Simulation summary

- monoclinic BaAl₄O₇ (space group C2/c), electron carriers: HSE06+SOC peak τ-scaled power factor σS²/τ at room temperature 2.7 ×10¹⁰ W/(m K² s), peak τ-scaled power factor σS²/τ at 600 K 7.6 ×10¹⁰ W/(m K² s), peak τ-scaled power factor σS²/τ at 900 K 14 ×10¹⁰ W/(m K² s)
- hexagonal Ti₆HfAl (space group P6̄m2), (0001)-plane biaxial strain: +1%: PET-OMat-S (machine-learned potential) elastic strain energy 1.615 meV atom⁻¹, mean biaxial stress (tension positive) 1.493 GPa
- orthorhombic Hf₂Al₃ (space group Fdd2): DFT (r2SCAN) (remark: metallic, and in good metals electrons carry most of the heat) B/G 1.63, longitudinal elastic wave velocity (vl) 5.24 km/s, sound velocity vT (shear mode) 3.04 km/s, Debye velocity 3.37 km/s, Debye temp. 384 K, κL,min 0.92 W/(m K)
- triclinic CuSn(SO₄)₂ (space group P1̄), Sn-119 Moessbauer spectrometry: DFT (r2SCAN) Sn isomer shift δ (vs. CaSnO₃ or SnO₂) 4.67 mm/s, electric quadrupole splitting at the tin nucleus 0.31 mm/s, EFG Vzz (Sn) -3.39 ×10²¹ V/m², EFG asymmetry (Sn) 0.85
- trigonal Sc₂MgZr₂ (space group P3̄m1): DFT (r2SCAN) EFG Vzz (Sc) 0.14 ×10²¹ V/m², EFG asymmetry (Sc) 0.00, magnitude of the Sc quadrupole coupling constant 0.753 MHz, highest-frequency Sc NQR line 0.161 MHz, EFG Vzz (Mg) -1.72 ×10²¹ V/m², EFG asymmetry (Mg) 0.00
- monoclinic La₂MoCrC₃ (space group Cm): DFT (r2SCAN) EFG Vzz (Mo) -18.5 ×10²¹ V/m², EFG asymmetry (Mo) 0.21, magnitude of the Mo quadrupole coupling constant 9.86 MHz, highest-frequency Mo NQR line 2.93 MHz, EFG Vzz (Cr) -7.54 ×10²¹ V/m², EFG asymmetry (Cr) 0.52
- hexagonal Y₆GaAs₂(101̄0) surface (space group P6̄2m), 13.6 Å thick film: hybrid DFT (HSE06) (remark: doubtful: it includes the strain energy of another functional's geometry) surface energy σ 0.64 J m-2
- HfCrSi2C4 (space group P3m1): DFT (PBEsol) average volume per atom 11.7 Å^3/atom